Crystal; Symmetry; Functional; Result
ZnCl₂; Pnnm, No. 58; DFT-LDA; "unit cell volume 115.8 Å³; number of formula units Z 2"
Sr4Bi3I; Pm-3m; r2SCAN+rVV10; unit cell volume (8 atoms) 311.3 Å³
Ir₂Ta; Pnma, No. 62; hybrid DFT (HSE06); "unit cell volume 181.9 Å³; number of formula units Z 4"
Na₂AlRhO₄; C2/m, No. 12; r2SCAN+rVV10; "unit cell volume 159.5 Å³; number of atoms in the cell 16"
CuReO₄; P3₁21, No. 152; r2SCAN+U; "unit cell volume 304.2 Å³; number of atoms in the cell 18"
CuSb; P6₃/mmc, No. 194; r2SCAN+rVV10; cell volume V (Z = 2) 76.00 Å³
C7H6ClNO4S; P-1; r2SCAN+rVV10; volume of the conventional unit cell (Z = 2) 426.4 Å³
TaTe4; P4/mcc; optB88-vdW; "unit cell volume 310.7 Å³; number of formula units Z 2"
HfNH; Pnma; optB86b-vdW; volume of the unit cell (Z = 4) 125.6 Å³
BPS₄; I4̄, No. 82; BLYP; unit cell volume (12 atoms) 255.8 Å³
SrCaZn₂Si₂; P3̄m1, No. 164; PET-OMat-S (machine-learned potential); "volume of the unit cell 136.8 Å³; number of formula units Z 1; volume per atom 22.80 Å³"
MnCdAl₄O₈; F4̄3m, No. 216; MACE-MPA-0 (machine-learned potential); unit-cell volume (Z = 4) 591.2 Å³